First-principles data

* Li6InN3 (Cc): DFT (r2SCAN) unit cell volume (Z = 8) 775.2 Å³, volume per atom 9.690 Å³